{"formula": "Cu3PS4", "sg": "I-42m", "xc": "DFT (r2SCAN)", "Cv (T = 50 K) [J/(mol K)]": 48.0, "Cv (T = 100 K) [J/(mol K)]": 99.2, "Cv (T = 200 K) [J/(mol K)]": 155.2, "Cv (T = 298 K) [J/(mol K)]": 176.8, "Cv (T = 600 K) [J/(mol K)]": 192.8, "Cv (T = 1000 K) [J/(mol K)]": 197.6}
{"formula": "Al3NdPb2O8", "sg": "Pn-3m", "xc": "DFT (r2SCAN)", "Cv (T = 50 K) [J/(mol K)]": 64, "Cv (T = 100 K) [J/(mol K)]": 127, "Cv (T = 200 K) [J/(mol K)]": 214, "Cv (T = 298 K) [J/(mol K)]": 262, "Cv (T = 600 K) [J/(mol K)]": 318, "Cv (T = 1000 K) [J/(mol K)]": 337}
{"formula": "G-phase Co16Zr6Ge7", "xc": "DFT (r2SCAN)", "E_hull [meV atom⁻¹]": 37, "cohesion energy [eV atom⁻¹]": 5.12, "total DOS at the Fermi energy [per eV per atom]": 0.40, "bare linear specific-heat coefficient γ_b [mJ/(mol K²)]": 27.5, "calculated density [g/cm3]": 8.56}
{"formula": "Co2Yb3H12", "sg": "P-3m1", "xc": "DFT (r2SCAN)", "E_hull [meV atom⁻¹]": 0.0, "cohesion energy [eV atom⁻¹]": 3.08, "total DOS at the Fermi energy [per eV per atom]": 0.52, "bare linear specific-heat coefficient γ_b [mJ/(mol K²)]": 20.9, "calculated density [g/cm3]": 7.32, "formation energy per atom including spin-orbit coupling [eV atom⁻¹]": -0.515}
{"formula": "TaON", "sg": "I41md", "xc": "DFT (r2SCAN)", "Cv (T = 50 K) [J/(mol K)]": 9.3, "Cv (T = 100 K) [J/(mol K)]": 24.6, "Cv (T = 200 K) [J/(mol K)]": 43.8, "Cv (T = 298 K) [J/(mol K)]": 54.9, "Cv (T = 600 K) [J/(mol K)]": 68.1, "Cv (T = 1000 K) [J/(mol K)]": 72.0}
{"formula": "AlPt5Zr", "sg": "P4/mmm", "xc": "DFT (r2SCAN)", "E_hull [meV atom⁻¹]": 13, "cohesion energy [eV atom⁻¹]": 6.40, "total DOS at the Fermi energy [per eV per atom]": 0.27, "bare linear specific-heat coefficient γ_b [mJ/(mol K²)]": 4.41, "calculated density [g/cm3]": 15.97, "formation energy per atom including spin-orbit coupling [eV atom⁻¹]": -0.972}
{"formula": "ZrS2", "sg": "Fd-3m", "xc": "DFT (r2SCAN)", "lowest optical phonon frequency at Γ (imaginary shown as negative) [cm^-1]": 59.72, "isotropically averaged linear thermal expansion coefficient (TEC) at 300 K [×10⁻⁶ K⁻¹]": 9.957, "Grüneisen constant γ at 300 K": 0.845, "isobaric heat capacity at 300 K [J/(mol K)]": 68.16, "entropy at 298.15 K [J/(mol K)]": 85.05, "observed": "ZrS2 (P-3m1): linear thermal expansion coefficient = 11.7 10⁻⁶/K (300 to 1273 K), heat capacity = 68.8 J/(mol K) (298 K), standard entropy = 18.7 cal/(mol K) (298 K)"}
{"formula": "Ni2In3Bi", "sg": "Fmm2", "xc": "PBEsol+DMFT", "electronic specific heat coefficient C_el/T [mJ/(mol K²)]": 8.352}